Simulation summary

* GaInO3 (R3m): SevenNet-0 (machine-learned potential) unit cell volume (hexagonal axes) 190.3 Å³, number of formula units Z 3
* diphosphorus triselenide (P₂Se₃) (#14): r2SCAN+rVV10 unit cell volume 505.4 Å³, number of formula units Z 4
* Cs₂Li₂CdCl₆ (#12): r2SCAN+rVV10 unit cell volume (Z = 2) 621.3 Å³
* YCr₄As₂ (#58): DFT-PBE unit cell volume (14 atoms) 209.3 Å³